Calculated properties

Task: estimate the r2SCAN+rVV10 result for Th5GeSe4 (Immm).
Answer: unit cell volume (Z = 2) 528.0 Å³ and volume per atom 26.40 Å³

Q: What does MACE-MPA-0 (a learned potential that was trained on PBE), at its own relaxed structure and not DFT's give for monoclinic TeTl$_2$ (C2/c, monoclinic)?
A: The unit cell volume (132 atoms) is 4818 Å³.

Task: estimate the r2SCAN+D3(BJ) result for 2H-GaS.
Answer: unit cell volume (8 atoms) 171.6 Å³

Q: What does DFT-PBE give for L12 Pd$_3$Pt?
A: The unit cell volume (Z = 1) is 61.28 Å³.

Q: What does r2SCAN+U give for ScV2O6 (C2/m)?
A: The unit cell volume is 389.9 Å³, the number of formula units Z is 4 and the volume per atom is 10.83 Å³.

Task: estimate the DFT-PBEsol result for trigonal N$_{15}$Nb$_4$O$_4$Ti$_{13}$ (P$\bar{3}$m1, trigonal).
Answer: unit cell volume 362.5 Å³ and number of atoms in the cell 36

Q: What does DFT-r2SCAN give for tetragonal AuCrPd$_2$ (P4/mmm, tetragonal)?
A: The unit cell volume (Z = 1) is 61.96 Å³.

Task: estimate the DFT-PBEsol result for tetragonal O$_6$SW (P4/mmm, tetragonal).
Answer: unit cell volume (Z = 1) 96.55 Å³

Q: What does DFT-r2SCAN give for tetragonal CdCl$_6$Pb$_2$ (I4/mmm, tetragonal)?
A: The unit cell volume (Z = 2) is 485.2 Å³.

Q: What does MACE-MPA-0 (machine-learned potential) give for hexagonal Mn$_2$Sc (P6$_3$/mmc, hexagonal)?
A: The unit cell volume is 169.6 Å³ and the number of formula units Z is 4.

Q: What does DFT-HSE06 give for AgCuZnSiTe4 (I-4)?
A: The unit cell volume (Z = 2) is 455.2 Å³ and the volume per atom is 28.45 Å³.

Task: estimate the GFN1-xTB (tight binding) result for rhombohedral BiGa$_3$O$_7$ (R3m, rhombohedral).
Answer: unit cell volume (hexagonal axes) 433.5 Å³ and number of atoms in the cell 33

Task: estimate the r2SCAN+rVV10 result for monoclinic As$_2$Na$_8$S (C2/m, monoclinic).
Answer: unit cell volume (22 atoms) 514.1 Å³

Q: What does r2SCAN+rVV10 give for Rh3SbTe5 (Pnma)?
A: The unit cell volume (72 atoms) is 1688 Å³ and the volume per atom is 23.45 Å³.

Q: What does DFT-PBEsol give for orthorhombic AgAl$_3$Ti$_2$ (Cmmm, orthorhombic)?
A: The unit cell volume (Z = 2) is 189.5 Å³.

Task: estimate the DFT-r2SCAN result for monoclinic AlN$_5$Ti$_3$ (Cm, monoclinic).
Answer: unit cell volume (18 atoms) 182.0 Å³